DFT results

Formula & Symmetry & Theory & Lowest optical phonon at the zone centre (negative if imaginary) [cm⁻¹] \\
\hline
ordered Hg$_{0.5}$Zn$_{0.5}$SnSb$_2$ & No. 82 & PET-OMat-S (machine-learned potential) & 30.18 \\